Task: estimate the r²SCAN+rVV10 with HSE06 band edges result for P2_1/c HfO2(10-1)/Pmn2_1 AgCd2GaS4(110).
Answer: valence offset (film less substrate) -1.47 eV and conduction offset (film less substrate) 1.97 eV

Q: What does r²SCAN+rVV10 with HSE06 band edges give for P3_221 SiO2(10-10)/Ima2 Ca2Al2O5(010)?
A: The valence offset (film less substrate) is -1.47 eV and the conduction offset (film less substrate) is 1.11 eV.

Q: What does r²SCAN+rVV10 with HSE06 band edges give for Pmc21 InGaN2(010) [wurtzite (10-10)] on Cmcm Ta3N5(110)?
A: The valence offset (film less substrate) is -0.367 eV and the conduction offset (film less substrate) is -1.01 eV.

Task: estimate the r²SCAN+rVV10 with HSE06 band edges result for Fm-3m BaO(100)/Pmc2_1 AlInN2(010) [wurtzite (10-10)], coincidence cell 2.
Answer: valence offset (film less substrate) -0.371 eV and conduction offset (film less substrate) 0.341 eV

Task: estimate the r²SCAN+rVV10 with HSE06 band edges result for Fm-3m CaF2(110)/F-43m GaN(110).
Answer: valence offset (film less substrate) -3.74 eV and conduction offset (film less substrate) 2.75 eV

Q: What does r²SCAN+rVV10 with HSE06 band edges give for P4mm BaTiO3(100)/P6_3mc CdS(10-10)?
A: The valence offset (film less substrate) is -1.44 eV and the conduction offset (film less substrate) is -0.349 eV.

Task: estimate the r²SCAN+rVV10 with HSE06 band edges result for P4/nmm NdOCl(001)/P4/nmm PrOCl(001) (remark: 4f levels left out).
Answer: valence offset (film less substrate) -0.0445 eV and conduction offset (film less substrate) 0.00249 eV

Task: estimate the r²SCAN+rVV10 with HSE06 band edges result for P-4m2 InGaAs2(001) [zincblende (100)]/I4_1/amd Mg2NF(001).
Answer: valence offset (film less substrate) 1.73 eV and conduction offset (film less substrate) -1.38 eV

Q: What does r²SCAN+rVV10 with HSE06 band edges give for P4_2/mnm MnF2(100)/Pm-3m CsAu(110)?
A: The valence offset (film less substrate) is -2.08 eV and the conduction offset (film less substrate) is 1.66 eV.

Q: What does r²SCAN+rVV10 with HSE06 band edges give for P4/nmm PrOCl(001) on I-42m Cu2CdGeTe4(001) (remark: 4f levels left out)?
A: The valence offset (film less substrate) is -3.21 eV and the conduction offset (film less substrate) is 2.16 eV.

Task: estimate the r²SCAN+rVV10 with HSE06 band edges result for P4_2/nmc ZrO2(100)/Pnma ScAlO3(001).
Answer: valence offset (film less substrate) -0.338 eV and conduction offset (film less substrate) -1.18 eV

Task: estimate the r²SCAN+rVV10 with HSE06 band edges result for I-42d CuAlS2(110) on I-42m Ag2ZnSnS4(001).
Answer: valence offset (film less substrate) -0.66 eV and conduction offset (film less substrate) 1.15 eV

Task: estimate the r²SCAN+rVV10 with HSE06 band edges result for I4/mmm Li2CN2(101) on R-3m MgCN2(01-12).
Answer: valence offset (film less substrate) 0.275 eV and conduction offset (film less substrate) 0.167 eV

Task: estimate the r²SCAN+rVV10 with HSE06 band edges result for F-43m LiZnP(110)/R-3m NaInSe2(10-14).
Answer: valence offset (film less substrate) 1.17 eV and conduction offset (film less substrate) 1.24 eV

Task: estimate the r²SCAN+rVV10 with HSE06 band edges result for Fm-3m NaBr(100)/Fm-3m PbS(100).
Answer: valence offset (film less substrate) -2.67 eV and conduction offset (film less substrate) 2.23 eV

Q: What does r²SCAN+rVV10 with HSE06 band edges give for P-3m1 PtS2(0001)/Cmcm CaSO4(100)?
A: The valence offset (film less substrate) is 2.92 eV and the conduction offset (film less substrate) is -4.10 eV.

Q: What does r²SCAN+rVV10 with HSE06 band edges give for P-1 In4Sn3O12(001)/I-42d CuGaS2(110)?
A: The valence offset (film less substrate) is -2.39 eV and the conduction offset (film less substrate) is -1.79 eV.

Q: What does r²SCAN+rVV10 with HSE06 band edges give for R-3m CaGa2As2(10-14)/P2_12_12 As2SO6(001)?
A: The valence offset (film less substrate) is 5.02 eV and the conduction offset (film less substrate) is -0.30 eV.

Q: What does r²SCAN+rVV10 with HSE06 band edges give for I-42d ZnSnP2(100)/P-4m2 AlInP2(001) [zincblende (100)], coincidence cell 3 (remark: not checked against measurements)?
A: The valence offset (film less substrate) is 0.33 eV and the conduction offset (film less substrate) is -0.14 eV.

Q: What does r²SCAN+rVV10 with HSE06 band edges give for 6H SiC(10-10)/P6_3mc AlN(10-10)?
A: The valence offset (film less substrate) is 1.90 eV and the conduction offset (film less substrate) is -0.83 eV.

Task: estimate the r²SCAN+rVV10 with HSE06 band edges result for I41/amd ScPO4(100) on R-3m NaHoS2(0001) (remark: 4f levels left out).
Answer: valence offset (film less substrate) -4.82 eV and conduction offset (film less substrate) -1.22 eV

Task: estimate the r²SCAN+rVV10 with HSE06 band edges result for Cmce Ba2PdF6(100)/I-42d ZnSnSb2(100).
Answer: valence offset (film less substrate) -3.33 eV and conduction offset (film less substrate) 0.334 eV

Task: estimate the r²SCAN+rVV10 with HSE06 band edges result for F-43m CdSe(110)/R3m GeTe(11-20).
Answer: valence offset (film less substrate) -1.44 eV and conduction offset (film less substrate) -0.75 eV

Task: estimate the r²SCAN+rVV10 with HSE06 band edges result for I41/amd NbBO4(110) on C2/c SrAl4O7(100).
Answer: valence offset (film less substrate) -1.23 eV and conduction offset (film less substrate) -2.52 eV

Task: estimate the r²SCAN+rVV10 with HSE06 band edges result for Fm-3m BaO(100)/Fm-3m Ba2MgWO6(100).
Answer: valence offset (film less substrate) 0.811 eV and conduction offset (film less substrate) -0.251 eV

Task: estimate the r²SCAN+rVV10 with HSE06 band edges result for Fm-3m LaP(100) on F-43m CdTe(100).
Answer: valence offset (film less substrate) 0.683 eV and conduction offset (film less substrate) -0.534 eV

Q: What does r²SCAN+rVV10 with HSE06 band edges give for F-43m BeSe(100) on I-4 Cu2ZnSnS4(100), fit 2?
A: The valence offset (film less substrate) is -0.616 eV and the conduction offset (film less substrate) is 1.39 eV.

Q: What does r²SCAN+rVV10 with HSE06 band edges give for R-3m RbNdS2(10-14) on Pm-3m BaSnO3(110) (remark: 4f levels left out)?
A: The valence offset (film less substrate) is 2.16 eV and the conduction offset (film less substrate) is 2.65 eV.

Task: estimate the r²SCAN+rVV10 with HSE06 band edges result for I-42d SiO2(100) on F-43m AlAs(110).
Answer: valence offset (film less substrate) -3.98 eV and conduction offset (film less substrate) 1.86 eV

Task: estimate the r²SCAN+rVV10 with dielectric-dependent hybrid r²SCAN band edges result for P-4m2 AlInAs2(100) [zincblende (110)]/I-42d AgInSe2(110) (remark: not checked against measurements).
Answer: valence offset (film less substrate) 0.38 eV and conduction offset (film less substrate) 0.92 eV

Task: estimate the r²SCAN+rVV10 with HSE06 band edges result for R-3m SrCN2(01-12)/Fd-3m Ge(110), coincidence cell 2.
Answer: valence offset (film less substrate) -2.62 eV and conduction offset (film less substrate) 1.11 eV

Q: What does r²SCAN+rVV10 with HSE06 band edges give for P3_221 SiO2(10-10)/Pbca HfO2(010)?
A: The valence offset (film less substrate) is -0.455 eV and the conduction offset (film less substrate) is 1.40 eV.